First-principles data

r²SCAN+rVV10 gives Sr3CrP3 in No. 64 a Curie temp. of 52 K, a magnetic transition temperature (MFA) of 628 K, a Curie–Weiss temperature of 628 K and a magnon bandwidth of 217 meV.
r²SCAN+rVV10 shifted to the HSE06 gap gives AuInZrTe3 in No. 11 a n_∞ of 4.45, an electronic contribution to the dielectric constant of 19.8, an index of refraction at 589 nm of 4.10, a Δn(λ → ∞) of 0.689, a refractive-index anisotropy at 589 nm of 0.522 and a lowest photon energy with direct absorption coefficient α_dir ≥ 1 μm⁻¹ of 0.43 eV.
r²SCAN gives YbScRh2Te2 in No. 115 ((001) biaxial strain, ε = -1%) a mean in-plane stress σ_∥ (positive = tensile) of -1.922 GPa.
r²SCAN gives the (131) surface of HfTaB3 in Cmcm an electron work function of 4.28 eV.
r²SCAN+rVV10 gives monolayer PdS2 on Ag(100) an unrelaxed W_sep of 0.810 J m-2, a monolayer–substrate separation of 2.39 Å, a contact work function of 4.318 eV and a shift of the vacuum level caused by the 2D overlayer of 0.150 eV.
r²SCAN gives an In substitutional on Si (InSi) in Ca2Pt6Si3 in No. 157 (substituted fraction x = 1/9) a lattice parameter a of 7.343 Å, a c-axis lattice parameter of 4.212 Å, a ⟨d_NN⟩ (dopant site, 5-fold coordination) of 2.670 Å and a relative variation of the volume per atom of 1.959 %.
r²SCAN gives K2Bi(IO3)5 in No. 39 an effective mass of holes in the c direction of 1.7 m0, a hole effective mass along [010] of 2.7 m0 and an a-axis hole mass m_h,a of 7.0 m0.
BEEF-vdW predicts that InGa2Te2 in Cm has an average volume per atom of 29.7 A^3/atom.